Simulation summary

We ran r2SCAN+rVV10 on the 121Sb Mössbauer spectrum of Cd3 Mg1 Rb1 Sb3 (space group Pmm2, orthorhombic) and found that its mean isomer shift δ with respect to InSb is 0.12 mm/s. When C16H13F6N5O (space group P1, triclinic) is calculated with r2SCAN+rVV10 shifted to the HSE06 gap, the RI (long-wavelength limit) is 1.66, the clamped-ion dielectric permittivity ε(∞) is 2.77, the refractive index at 589 nm is 1.69, the double refraction at long wavelengths is 0.163, the birefringence at 589 nm is 0.180 and the constringence is 38. We ran DFT-r2SCAN on Cu7 La3 Si4 (space group C2/m, monoclinic) and found that its perceptual lightness L* is 76, its redness (a*) is 0.00, its color parameter b* is 0.00 and its chroma (C*ab) is 0.00. When Zr3RhPt2ZnAl2 (space group Amm2) is calculated with DFT-r2SCAN, the electronic density of states N(EF) with SO coupling is 0.57 per eV per atom and the cohesive energy with SOC is 5.54 eV per atom.